Simulation summary

Within r2SCAN, hexagonal Sc$_6$VBi$_2$ [P-62m, hexagonal] is found to have an unsigned quadrupole coupling constant (QCC) of Bi of 16.9 MHz and a Bi NQR frequency ν$_{NQR}$ (highest line) of 2.82 MHz. Within r2SCAN+U, LiZnNiF6 [P42nm] is found to have an unsigned quadrupole coupling constant (QCC) of Zn of 10.4 MHz, a Zn NQR frequency ν$_{NQR}$ (highest line) of 2.99 MHz, an electric field gradient V$_{zz}$ at Ni of 14.1 ×10²¹ V/m², a η of the EFG at Ni of 0.28, an unsigned quadrupole coupling constant (QCC) of Ni of 55.4 MHz and a Ni NQR frequency ν$_{NQR}$ (highest line) of 28.1 MHz. Within r2SCAN, LaMg2In [P4/mmm] is found to have an unsigned quadrupole coupling constant (QCC) of Mg of 3.16 MHz, a Mg NQR frequency ν$_{NQR}$ (highest line) of 0.947 MHz, an electric field gradient V$_{zz}$ at In of 10.6 ×10²¹ V/m², a η of the EFG at In of 0.00, an unsigned quadrupole coupling constant (QCC) of In of 198 MHz and an In NQR frequency ν$_{NQR}$ (highest line) of 33.0 MHz. TlCdAlF6 [Imma] was studied in r2SCAN, where its unsigned quadrupole coupling constant (QCC) of Al equals 5.46 MHz and its Al NQR frequency ν$_{NQR}$ (highest line) equals 1.64 MHz. Within r2SCAN, rhombohedral Sc$_2$VAl$_3$ [R-3m, rhombohedral] is found to have an unsigned quadrupole coupling constant (QCC) of V of 0.744 MHz, a V NQR frequency ν$_{NQR}$ (highest line) of 0.159 MHz, an electric field gradient V$_{zz}$ at Al of -2.56 ×10²¹ V/m², a η of the EFG at Al of 0.06, an unsigned quadrupole coupling constant (QCC) of Al of 9.06 MHz and an Al NQR frequency ν$_{NQR}$ (highest line) of 2.72 MHz. monoclinic Zn$_2$MnPuO$_6$ [C2/c, monoclinic] was studied in r2SCAN+U, where its unsigned quadrupole coupling constant (QCC) of Mn equals 38.8 MHz and its Mn NQR frequency ν$_{NQR}$ (highest line) equals 11.6 MHz. ludwigite-type MgFe$_2$O$_2$(BO$_3$) was studied in r2SCAN+U, where its unsigned quadrupole coupling constant (QCC) of B equals 2.66 MHz and its B NQR frequency ν$_{NQR}$ (highest line) equals 1.33 MHz. AcFeCoB2 [I-4m2] was studied in r2SCAN, where its unsigned quadrupole coupling constant (QCC) of Co equals 34.9 MHz, its Co NQR frequency ν$_{NQR}$ (highest line) equals 7.48 MHz, its electric field gradient V$_{zz}$ at B equals 1.11 ×10²¹ V/m², its η of the EFG at B equals 0.22, its unsigned quadrupole coupling constant (QCC) of B equals 1.09 MHz and its B NQR frequency ν$_{NQR}$ (highest line) equals 0.551 MHz.